1. CaAu2S2 (space group I41/amd): DFT (r2SCAN) m<sub>e</sub>* in the ab plane 0.69 m_e, electron effective mass along c 0.31 m_e
2. LaScS<sub>3</sub> (space group No. 62), at 600 K: DFT (r2SCAN) 50% thermal conductivity accumulation frequency at 100 nm grain size 54 cm-1, 90% thermal conductivity accumulation frequency at 100 nm grain size 241 cm-1
3. As in place of Si at the interface of GaP on Si(001), 1.69×10¹⁴ per cm²: hybrid DFT (HSE06) ΔE<sub>seg</sub> (bulk Si → interface) -0.11 eV
4. Y<sub>3</sub>PtGa<sub>3</sub> (space group No. 12): DFT (r2SCAN) lightness (L*) 73, colour parameter a* 0.00, CIE b* 7, chroma C* 7
5. NaTlPb<sub>2</sub>Br<sub>6</sub> (space group No. 146): r2SCAN shifted to the HSE06 gap + spin-orbit coupling calculated absorption threshold measured from the band-gap energy 0.04 eV, photon energy at which the direct absorption coefficient reaches 10 μm⁻¹ 3.13 eV, direct absorption coefficient at 589 nm 0.00 per μm, ideal solar conversion efficiency of a 0.5 micron thick PV cell without phonon-assisted absorption 13.5 %
6. NaH(100)/WO<sub>3</sub>(001): r2SCAN+rVV10 work of separation W<sub>sep</sub> 0.36 J/m2, d<sub>min</sub> (film–substrate) 2.44 Å, dipole potential step across the interface -2.06 eV
7. C<sub>15</sub>H<sub>14</sub>N<sub>2</sub>O<sub>3</sub> (space group No. 9): r2SCAN+rVV10 avg. Bader vol. (C) 9.5 Å³, avg. Bader vol. (H) 6.2 Å³, avg. Bader vol. (O) 16.2 Å³, avg. Bader vol. (N) 14.4 Å³
8. ordered Mg<sub>0.25</sub>Cd<sub>0.75</sub>Te (space group No. 38), Sb<sub>Te</sub>: r2SCAN+rVV10, against HSE06's band edges depth of the deepest CTL from the closest band edge 0.62 eV, acceptor level position above E<sub>v</sub> 0.62 eV, defect capture barrier E<sub>b</sub> (classical) 0.80 eV, peak position of the acceptor luminescence band 0.99 eV
9. MgCoSiO4 (space group Pnma): r2SCAN+U shifted to the HSE06 gap refractive index along the a axis at 589 nm 1.72, index of refraction along b at a wavelength of 589 nm 1.74, RI at 589 nm (along c) 1.77
10. MgHfIr<sub>2</sub> (space group No. 225): DFT (r2SCAN) ε′(633 nm) -11, ε″(633 nm) 16
11. ZrNiAg<sub>2</sub> (space group No. 59): DFT (r2SCAN) net magnetic moment μ 0.00 μ_B/atom
12. amorphous 89ZrO<sub>2</sub>–4.7Ta<sub>2</sub>O<sub>5</sub>–6.3SiO<sub>2</sub> (mol%): r2SCAN+rVV10 (remark: a learned potential made the glass) ion-clamped dielectric constant 4.67, total static dielectric constant 22.9
13. ordered Mg<sub>0.2</sub>Hg<sub>0.8</sub>Te (space group No. 8), Al<sub>Hg</sub> (site 3 of 4), 1 in 12: GAM calculated E<sub>LUMO</sub> − E<sub>HOMO</sub> 0.000 eV
14. P-6m2 WN(10-12) on I4/mmm SrO2(001): r2SCAN+rVV10 d<sub>min</sub> (film–substrate) 1.77 Å
15. Zn(NH2)F (space group I4mm): r2SCAN, of the electrons alone, at long wavelengths refractive index anisotropy (Δn) 0.044, refractive index n 1.534
16. Ti<sub>5</sub>MoAl<sub>2</sub>C<sub>4</sub> (space group No. 164): PBEsol+DMFT largest paramagnetic-state d-shell local moment at long times 0.068 μB, largest instantaneous d-shell magnetic moment 1.720 μB, quasiparticle mass enhancement 1.097
17. skutterudite CoSb<sub>3</sub>: DFT (r2SCAN) Co 3d orbital occupancy per atom 8.0, occupied Co 3d band center relative to the valence band maximum -1.81 eV, Sb 5s orbital occupancy per atom 1.7, occupied Sb 5s band center relative to the valence band maximum -9.37 eV, Sb 5p orbital occupancy per atom 3.3, occupied Sb 5p band center relative to the valence band maximum -3.21 eV
18. wurtzite LiI: DFT-PBEsol lowest optical phonon frequency at Γ (imaginary shown as negative) 29.18 cm-1
19. GaMnSr2Te5 (space group Cmc21): r2SCAN+rVV10 J<sub>s</sub> 0.16 T, spin polarization P at the Fermi energy 87 %
20. Ga<sub>4</sub>TiO<sub>8</sub> (space group No. 12), H<sub>i</sub>: hybrid DFT (HSE06) (remark: further charges may be stable) (+1/0) defect level above the top of the valence band 3.63 eV, (+1/0) defect level below the bottom of the conduction band 0.63 eV
21. CsRbH<sub>2</sub>Cl<sub>4</sub> (space group No. 97), at 1 GPa: hybrid DFT (HSE06) ΔV/V -6.854 %
22. Sc3SbN2 (space group P63/mmc): DFT (r2SCAN) total DOS at the Fermi energy calculated with SOC 0.40 per eV per atom
23. TiSi (0 1 0) surface (space group No. 63), terminated by Ti over Si: DFT (r2SCAN) γ<sub>surf</sub> 2.05 J/m2
24. Sr<sub>2</sub>CuNiCoFeN<sub>4</sub> (space group No. 1): DFT (r2SCAN) calculated smallest direct band-gap energy E<sub>g</sub>,dir 0.39 eV